{"compound": "FeTiTe3", "space_group": "P21/m, no. 11", "method": "r2SCAN+rVV10", "shortest Fe–Te distance [Å]": 2.54, "shortest Ti–Te distance [Å]": 2.73}
{"compound": "Cs2MnBr5", "space_group": "P4/mmm, no. 123", "method": "r2SCAN+U+rVV10", "shortest Mn–Br distance [Å]": 2.50, "shortest Cs–Br distance [Å]": 3.69}
{"compound": "RhPdPt2", "space_group": "P4/mmm, no. 123", "method": "r²SCAN", "minimum Pt–Pt interatomic distance [Å]": 2.76, "shortest Rh–Pd distance [Å]": 2.76}
{"compound": "La2MgVN", "space_group": "P4/mmm, no. 123", "method": "r²SCAN", "shortest V–N distance [Å]": 1.95, "shortest La–N distance [Å]": 2.71, "shortest La–Mg distance [Å]": 3.33}
{"compound": "ZrNiCu4", "space_group": "F-43m, no. 216", "method": "r²SCAN", "minimum Cu–Cu interatomic distance [Å]": 2.38, "shortest Ni–Cu distance [Å]": 2.81, "shortest Zr–Cu distance [Å]": 2.81}
{"compound": "Fr2ZrS3", "space_group": "Cmcm, no. 63", "method": "r2SCAN+rVV10", "shortest Zr–S distance [Å]": 2.36, "shortest Fr–S distance [Å]": 3.56}
{"compound": "La2Rh3Al", "space_group": "R-3m", "method": "r²SCAN", "shortest Rh–Al distance [Å]": 2.58, "shortest La–Rh distance [Å]": 2.87}
{"compound": "WMoNi4", "space_group": "Pmmm, no. 47", "method": "r²SCAN", "shortest Mo–Ni distance [Å]": 2.53, "shortest W–Ni distance [Å]": 2.53}
{"compound": "Sr3ZnAl4O10", "space_group": "Pca21", "method": "r²SCAN", "shortest Al–O distance [Å]": 1.72, "shortest Zn–O distance [Å]": 1.91, "shortest Sr–O distance [Å]": 2.42}
{"compound": "Mg4PdAg3", "space_group": "P4/mmm", "method": "r²SCAN", "shortest Mg–Pd distance [Å]": 2.75, "shortest Mg–Ag distance [Å]": 2.86}
{"compound": "Na3Pa2PuTe6", "space_group": "C2/m", "method": "r2SCAN+rVV10", "shortest Pa–Te distance [Å]": 3.12, "shortest Na–Te distance [Å]": 3.17, "shortest Pu–Te distance [Å]": 3.17}
{"compound": "Sr2NiPt3Si4", "space_group": "P-4m2", "method": "r²SCAN", "shortest Ni–Si distance [Å]": 2.43, "shortest Pt–Si distance [Å]": 2.43, "shortest Sr–Pt distance [Å]": 3.25}
{"compound": "C7H5Cl6OSb", "space_group": "P21/m, no. 11", "method": "r2SCAN+rVV10", "shortest H–C distance [Å]": 1.08, "shortest C–O distance [Å]": 1.24, "minimum C–C interatomic distance [Å]": 1.38, "shortest C–Cl distance [Å]": 1.72, "shortest Sb–O distance [Å]": 2.23, "shortest Sb–Cl distance [Å]": 2.33}
{"compound": "ZrNi4Cd", "space_group": "F-43m, no. 216", "method": "r²SCAN", "minimum Ni–Ni interatomic distance [Å]": 2.41, "shortest Ni–Cd distance [Å]": 2.83, "shortest Zr–Ni distance [Å]": 2.83}
{"compound": "Hf6FeRu5", "space_group": "Immm, no. 71", "method": "r²SCAN", "shortest Hf–Fe distance [Å]": 2.76, "shortest Hf–Ru distance [Å]": 2.77}
{"compound": "Y6RuS4", "space_group": "Cmcm", "method": "r²SCAN", "shortest Y–S distance [Å]": 2.72, "shortest Y–Ru distance [Å]": 2.75}